Within DFT (LDA), Sc$_{2}$C in #164 is found to have a cell volume V of 51.06 Å³ and a number of formula units Z of 1.

Cu3Zn2Al in Cmmm was studied in SOGGA, where its cell volume V equals 148.7 Å³, its number of atoms in the cell equals 12 and its volume per atom equals 12.39 Å³.

MgTe in #164 was studied in r2SCAN+rVV10, where its cell volume V equals 132.2 Å³ and its number of formula units Z equals 2.

β-V$_{2}$H in #12 was studied in PET-OMAD-S (machine-learned potential), where its cell volume V equals 55.76 Å³ and its number of formula units Z equals 2.

Within optB88-vdW, Zr2RuNiBi2 in I-42d is found to have a cell volume V of 520.3 Å³ and a number of formula units Z of 4.

MoTaCSi in #160 was studied in SevenNet-l3i5 (machine-learned potential), where its cell volume V (hexagonal axes, Z = 3) equals 162.1 Å³.

Within DFT-PBEsol, Sc$_{5}$Ga$_{3}$N$_{8}$ in #47 is found to have a cell volume V of 169.7 Å³, a number of formula units Z of 1 and a volume per atom of 10.60 Å³.

Within PET-OMat-S (machine-learned potential), Ba$_{2}$CoLiN in #123 is found to have a cell volume V of 123.7 Å³, a number of formula units Z of 1 and a volume per atom of 24.74 Å³.

Within DFT (r2SCAN), CuMn$_{2}$Te$_{6}$ in #61 is found to have a cell volume V (Z = 4) of 957.2 Å³ and a volume per atom of 26.59 Å³.

ZrTi$_{3}$S$_{8}$ in #12 was studied in PET-MAD-S 1.6+D3(BJ) (machine-learned potential), where its cell volume V equals 491.0 Å³ and its number of formula units Z equals 2.

YAu4GaAl2 in R-3m was studied in DFT (r2SCAN), where its cell volume V (hexagonal axes, 24 atoms) equals 451.9 Å³ and its volume per atom equals 18.83 Å³.

Within DFT (r2SCAN), LaB2C in Pbam is found to have a cell volume V of 197.3 Å³ and a number of atoms in the cell of 16.

Within SCAN+rVV10, AgAlTe2 in Pmn21 is found to have a cell volume V of 241.2 Å³, a number of atoms in the cell of 8 and a volume per atom of 30.15 Å³.

LaYTa$_{2}$O$_{8}$ in #5 was studied in DFT-PBE, where its cell volume V equals 319.4 Å³ and its number of atoms in the cell equals 24.

Lu$_{4}$Te$_{2}$SeS in #10 was studied in PET-OMAD-S (machine-learned potential), where its cell volume V equals 188.8 Å³ and its number of atoms in the cell equals 8.

Within hybrid DFT (HSE06), Sn$_{3}$C$_{2}$Si$_{3}$ in #156 is found to have a cell volume V of 145.6 Å³ and a number of formula units Z of 1.